Computed values

Within r2SCAN, Y<sub>10</sub>Si<sub>17</sub> (space group Imm2, no. 44) is found to have an E_above_hull of 2 meV per atom, an E<sub>coh</sub> per atom of 5.18 eV atom⁻¹, a DOS(E<sub>F</sub>) of 0.20 per eV per atom, a band value of the electronic specific heat coefficient of 12.7 mJ/(mol K²) and a mass density of 4.23 g/cm³.

YScPt<sub>2</sub> (space group P4/mmm, no. 123) was studied in r2SCAN, where its E_above_hull equals 64 meV per atom, its E<sub>coh</sub> per atom equals 6.16 eV atom⁻¹, its DOS(E<sub>F</sub>) equals 0.52 per eV per atom, its band value of the electronic specific heat coefficient equals 4.92 mJ/(mol K²), its mass density equals 11.22 g/cm³ and its formation energy E<sub>f</sub> calculated with spin–orbit coupling (SOC) equals -1.246 eV atom⁻¹.

Within r2SCAN, La2Pd3Zn5 (space group Ibam) is found to have an E_above_hull of 32 meV per atom, an E<sub>coh</sub> per atom of 3.35 eV atom⁻¹, a DOS(E<sub>F</sub>) of 0.48 per eV per atom, a band value of the electronic specific heat coefficient of 11.2 mJ/(mol K²) and a mass density of 7.94 g/cm³.

Gd2Zn6Ge3 (space group P-62m) was studied in r2SCAN, where its E_above_hull equals 0.0 meV per atom, its E<sub>coh</sub> per atom equals 3.03 eV atom⁻¹, its DOS(E<sub>F</sub>) equals 0.14 per eV per atom, its band value of the electronic specific heat coefficient equals 3.6 mJ/(mol K²) and its mass density equals 7.76 g/cm³.

CaAg<sub>2</sub>Bi<sub>2</sub> (space group P2<sub>1</sub>/m, no. 11) was studied in r2SCAN+rVV10, where its E_above_hull equals 120 meV per atom, its E<sub>coh</sub> per atom equals 3.00 eV atom⁻¹, its DOS(E<sub>F</sub>) equals 0.22 per eV per atom, its band value of the electronic specific heat coefficient equals 2.60 mJ/(mol K²), its mass density equals 8.29 g/cm³ and its formation energy E<sub>f</sub> calculated with spin–orbit coupling (SOC) equals -0.249 eV atom⁻¹.

Within PBEsol, TiPdGe (space group Pnma, no. 62) is found to have a frequency of the lowest Γ-point optical mode (negative values denote imaginary frequencies) of 86.99 cm-1, a coefficient of linear expansion at 300 K averaged over the three principal axes of 9.588 ppm/°C, a heat-capacity-weighted average of the mode Grüneisen parameters at 300 K of 1.888, a C<sub>p</sub>(300 K) of 71.52 J/(mol K) and an entropy at 298.15 K of 91.47 J/(mol K).

ScIr<sub>2</sub>Al<sub>2</sub> (space group P4/mbm, no. 127) was studied in r2SCAN, where its E_above_hull equals 113 meV per atom, its E<sub>coh</sub> per atom equals 6.03 eV atom⁻¹, its DOS(E<sub>F</sub>) equals 0.44 per eV per atom, its band value of the electronic specific heat coefficient equals 5.15 mJ/(mol K²), its mass density equals 10.49 g/cm³ and its formation energy E<sub>f</sub> calculated with spin–orbit coupling (SOC) equals -0.919 eV atom⁻¹.

ordered SrSe<sub>0.25</sub>S<sub>0.75</sub> (space group P4/mmm, no. 123) was studied in r2SCAN+rVV10, where its C<sub>v</sub>(50 K) equals 15.6 J/(mol K), its C<sub>v</sub>(100 K) equals 33.8 J/(mol K), its C<sub>v</sub>(200 K) equals 44.8 J/(mol K), its C<sub>v</sub>(298 K) equals 47.4 J/(mol K), its C<sub>v</sub>(600 K) equals 49.2 J/(mol K) and its C<sub>v</sub>(1000 K) equals 49.6 J/(mol K).

Mn2Zn6Ga (space group Fmmm) was studied in r2SCAN, where its E_above_hull equals 35 meV per atom, its E<sub>coh</sub> per atom equals 2.08 eV atom⁻¹, its DOS(E<sub>F</sub>) equals 0.36 per eV per atom, its band value of the electronic specific heat coefficient equals 7.65 mJ/(mol K²) and its mass density equals 7.48 g/cm³.

Within PBEsol+DMFT, VAu (space group P4/mmm, no. 123) is found to have an electronic specific-heat coefficient γ of 11.350 mJ/(mol K²).

Sc<sub>2</sub>ZrO (space group P6<sub>3</sub>/mmc, no. 194) was studied in r2SCAN, where its E_above_hull equals 33 meV per atom, its E<sub>coh</sub> per atom equals 5.73 eV atom⁻¹, its DOS(E<sub>F</sub>) equals 0.61 per eV per atom, its band value of the electronic specific heat coefficient equals 5.72 mJ/(mol K²) and its mass density equals 4.70 g/cm³.

Within r2SCAN, ordered W<sub>0.5</sub>Mo<sub>0.5</sub>Rh (space group P4/mmm, no. 123) is found to have a frequency of the lowest Γ-point optical mode (negative values denote imaginary frequencies) of 124.8 cm-1, a coefficient of linear expansion at 300 K averaged over the three principal axes of 6.977 ppm/°C, a linear thermal expansion coefficient perpendicular to the c axis at 300 K of 5.813 ppm/°C, an α<sub>c</sub> at 300 K of 9.304 ppm/°C, a heat-capacity-weighted average of the mode Grüneisen parameters at 300 K of 2.328 and a C<sub>p</sub>(300 K) of 48.64 J/(mol K).

ScRhInAl<sub>4</sub> (space group P4/mmm, no. 123) was studied in r2SCAN, where its E_above_hull equals 30 meV per atom, its E<sub>coh</sub> per atom equals 4.38 eV atom⁻¹, its DOS(E<sub>F</sub>) equals 0.28 per eV per atom, its band value of the electronic specific heat coefficient equals 4.69 mJ/(mol K²) and its mass density equals 4.95 g/cm³.

TiMnRu<sub>2</sub> (space group P4/mmm, no. 123) was studied in r2SCAN, where its E_above_hull equals 0.0 meV per atom, its E<sub>coh</sub> per atom equals 5.62 eV atom⁻¹, its DOS(E<sub>F</sub>) equals 0.46 per eV per atom, its band value of the electronic specific heat coefficient equals 4.36 mJ/(mol K²) and its mass density equals 9.11 g/cm³.

Within r2SCAN, Al-doped Cu<sub>5</sub>Zn<sub>8</sub> (Al on 3/16 Zn sites) is found to have a volume change relative to the constituent elements of -3.73 %, a formation energy relative to the pure elements of -0.126 eV/atom and an energy above competing phases of 0.016 eV/atom.

Within r2SCAN, SrIrIn (space group C2/m) is found to have an E_above_hull of 13 meV per atom, an E<sub>coh</sub> per atom of 4.26 eV atom⁻¹, a DOS(E<sub>F</sub>) of 0.68 per eV per atom, a band value of the electronic specific heat coefficient of 4.83 mJ/(mol K²), a mass density of 8.73 g/cm³ and a formation energy E<sub>f</sub> calculated with spin–orbit coupling (SOC) of -0.478 eV atom⁻¹.

Within r2SCAN, Sr2Cu4GeP3 (space group P-4m2) is found to have an E_above_hull of 31 meV per atom, an E<sub>coh</sub> per atom of 3.91 eV atom⁻¹, a DOS(E<sub>F</sub>) of 0.33 per eV per atom, a band value of the electronic specific heat coefficient of 7.7 mJ/(mol K²) and a mass density of 5.78 g/cm³.

Hf<sub>2</sub>CuAg<sub>3</sub> (space group P4mm, no. 99) was studied in r2SCAN, where its E_above_hull equals 105 meV per atom, its E<sub>coh</sub> per atom equals 4.20 eV atom⁻¹, its DOS(E<sub>F</sub>) equals 0.30 per eV per atom, its band value of the electronic specific heat coefficient equals 4.26 mJ/(mol K²), its mass density equals 11.73 g/cm³ and its formation energy E<sub>f</sub> calculated with spin–orbit coupling (SOC) equals 0.002 eV atom⁻¹.

LaNi<sub>2</sub>Ge (space group R-3m, no. 166) was studied in r2SCAN, where its E_above_hull equals 27 meV per atom, its E<sub>coh</sub> per atom equals 4.84 eV atom⁻¹, its DOS(E<sub>F</sub>) equals 0.61 per eV per atom, its band value of the electronic specific heat coefficient equals 5.72 mJ/(mol K²) and its mass density equals 7.58 g/cm³.

ScMg<sub>2</sub>Ag<sub>3</sub> (space group P4/mmm, no. 123) was studied in r2SCAN, where its E_above_hull equals 19 meV per atom, its E<sub>coh</sub> per atom equals 2.90 eV atom⁻¹, its DOS(E<sub>F</sub>) equals 0.47 per eV per atom, its band value of the electronic specific heat coefficient equals 6.66 mJ/(mol K²) and its mass density equals 6.17 g/cm³.

Within PBEsol+DMFT, LaCuO<sub>3</sub> (space group R-3c, no. 167) (-1.2% uniaxial strain parallel to [0001]) is found to have an electronic specific-heat coefficient γ of 3.660 mJ/(mol K²).

V<sub>5</sub>W<sub>5</sub>Mo<sub>2</sub> (space group C2/m, no. 12) was studied in r2SCAN, where its E_above_hull equals 10 meV per atom, its E<sub>coh</sub> per atom equals 6.30 eV atom⁻¹, its DOS(E<sub>F</sub>) equals 0.61 per eV per atom, its band value of the electronic specific heat coefficient equals 17.2 mJ/(mol K²), its mass density equals 12.83 g/cm³ and its formation energy E<sub>f</sub> calculated with spin–orbit coupling (SOC) equals -0.086 eV atom⁻¹.

Sc<sub>2</sub>Mg<sub>2</sub>Zn<sub>15</sub> (space group R-3m, no. 166) was studied in r2SCAN, where its E_above_hull equals 38 meV per atom, its E<sub>coh</sub> per atom equals 1.96 eV atom⁻¹, its DOS(E<sub>F</sub>) equals 0.27 per eV per atom, its band value of the electronic specific heat coefficient equals 12.0 mJ/(mol K²) and its mass density equals 6.32 g/cm³.

Within r2SCAN, LaPt<sub>4</sub>Zn (space group Cmmm, no. 65) is found to have an E_above_hull of 0.0 meV per atom, an E<sub>coh</sub> per atom of 5.60 eV atom⁻¹, a DOS(E<sub>F</sub>) of 0.42 per eV per atom, a band value of the electronic specific heat coefficient of 5.88 mJ/(mol K²), a mass density of 14.9 g/cm³ and a formation energy E<sub>f</sub> calculated with spin–orbit coupling (SOC) of -0.878 eV atom⁻¹.

Within PBEsol+DMFT, ScHfNi (space group P4/nmm, no. 129) is found to have an electronic specific-heat coefficient γ of 6.696 mJ/(mol K²).

Ti4TaIr (space group C2/m) was studied in r2SCAN, where its E_above_hull equals 20 meV per atom, its E<sub>coh</sub> per atom equals 6.03 eV atom⁻¹, its DOS(E<sub>F</sub>) equals 1.08 per eV per atom, its band value of the electronic specific heat coefficient equals 15.24 mJ/(mol K²), its mass density equals 9.59 g/cm³ and its formation energy E<sub>f</sub> calculated with spin–orbit coupling (SOC) equals -0.396 eV atom⁻¹.

Within r2SCAN+rVV10, amorphous As30Ge20Sn15Te35 (remark: a learned potential made the glass) is found to have a lattice vibrational entropy at 300 K of 5.34 k_B per atom and a zero-point energy of 22.4 meV per atom.

Sr<sub>5</sub>Bi<sub>2</sub>Te<sub>2</sub> (space group R3, no. 146) was studied in r2SCAN+rVV10, harmonic, where its upper bound over lower bound of the lowest forbidden phonon frequency range (DFT-r2SCAN, 1 if there is none) equals 1, its vibrational zero-point energy at the r²SCAN level equals 16.7 meV per atom and its vib. entropy (298 K, r2SCAN) equals 429.3 J/(mol K).

Cu<sub>2</sub>HgO<sub>4</sub> (space group I4<sub>1</sub>/a, no. 88) was studied in r2SCAN, where its phonon entropy S<sub>ph</sub>(50 K) equals 14.0 J/(mol K), its phonon entropy S<sub>ph</sub>(100 K) equals 44.1 J/(mol K), its phonon entropy S<sub>ph</sub>(200 K) equals 102.9 J/(mol K), its phonon entropy S<sub>ph</sub>(298 K) equals 151.2 J/(mol K), its phonon entropy S<sub>ph</sub>(600 K) equals 256.9 J/(mol K) and its phonon entropy S<sub>ph</sub>(1000 K) equals 341.6 J/(mol K).

Pb<sub>2</sub>VO<sub>4</sub> (space group I4/mmm, no. 139) was studied in PBEsol+DMFT, where its electronic specific-heat coefficient γ equals 35.819 mJ/(mol K²).

La<sub>3</sub>Ru<sub>2</sub>Cu<sub>2</sub>Ge<sub>4</sub> (space group Immm, no. 71) was studied in r2SCAN, where its E_above_hull equals 14 meV per atom, its E<sub>coh</sub> per atom equals 5.06 eV atom⁻¹, its DOS(E<sub>F</sub>) equals 0.45 per eV per atom, its band value of the electronic specific heat coefficient equals 11.7 mJ/(mol K²) and its mass density equals 7.63 g/cm³.

BaIn<sub>3</sub>Ga (space group I4mm, no. 107) was studied in r2SCAN, where its E_above_hull equals 8 meV per atom, its E<sub>coh</sub> per atom equals 2.92 eV atom⁻¹, its DOS(E<sub>F</sub>) equals 0.19 per eV per atom, its band value of the electronic specific heat coefficient equals 2.25 mJ/(mol K²) and its mass density equals 6.52 g/cm³.